r2SCAN meta-GGA run on cubic CoCrGeMn (space group F-43m) finished: net magnetization = 0.48 T, electron spin polarisation at εF = 98 %
r2SCAN+rVV10 run on monoclinic C14H16N2NiO6 (space group P21/c) finished: net magnetization = 0.071 T
r2SCAN meta-GGA run on Ca2Mg3Rh (space group R-3m) finished: net magnetization = 0.087 T, electron spin polarisation at εF = 32 %
r2SCAN meta-GGA run on SrCoZn (space group Imma) finished: net magnetization = 0.23 T, electron spin polarisation at εF = 12 %
r2SCAN meta-GGA run on orthorhombic Cu2InSc6 (space group Immm) finished: net magnetization = 0.048 T, electron spin polarisation at εF = 24 %
r2SCAN meta-GGA run on tetragonal AgAl3Sc12 (space group P4/mmm) finished: net magnetization = 0.22 T, electron spin polarisation at εF = 56 %
r2SCAN+U run on rhombohedral AlCr2O6V (space group R3) finished: net magnetization = 0.24 T
r2SCAN meta-GGA run on Y5Se (space group Cm) finished: net magnetization = 0.094 T, electron spin polarisation at εF = -20 %